With DFT-PBE, we obtain for orthorhombic HfO₈Si₃ (space group Cmmm) a unit cell volume of 220.6 Å³ and a number of formula units Z of 2. With optPBE-vdW, we obtain for trigonal S₅TeZr₃ (space group P3m1) a unit cell volume (9 atoms) of 224.2 Å³. Calculations on YZnGa3 (space group I4mm) with AM05 yield a unit cell volume of 181.6 Å³ and a number of atoms in the cell of 10. With OFR2, we obtain for SrCaCl2Br2 (space group P-1) a unit cell volume (12 atoms) of 350.1 Å³. With mBEEF, we obtain for tetragonal Sn₄Te₅ (space group I4/m) a unit cell volume of 588.0 Å³ and a number of formula units Z of 2. Calculations on hexagonal PW (space group P6₃mc) with DFT-PBE yield a unit cell volume (4 atoms) of 65.66 Å³. With DFT-r2SCAN, we obtain for Zr3Os3AlSi2 (space group P-62m) a unit cell volume of 145.5 Å³ and a number of atoms in the cell of 9. Calculations on tetragonal NaO₂Rb₅Te (space group P4/mmm) with HISS yield a unit cell volume of 316.5 Å³ and a number of formula units Z of 1. With DFT-PBEsol, we obtain for V5Sn (space group Cmmm) a unit cell volume of 169.7 Å³ and a number of atoms in the cell of 12. With DFT-PBEsol, we obtain for rhombohedral Fe₃InO₆ (space group R3) a unit cell volume (hexagonal axes) of 313.2 Å³ and a number of atoms in the cell of 30. With DFT-PBEsol, we obtain for rhodochrosite (MnCO3) (space group R-3c) a unit cell volume (hexagonal axes) of 300.1 Å³, a number of atoms in the cell of 30 and a volume per atom of 10.00 Å³. Calculations on monoclinic PSSc₂ (space group C2/m) with DFT-r2SCAN yield a unit cell volume (8 atoms) of 146.5 Å³.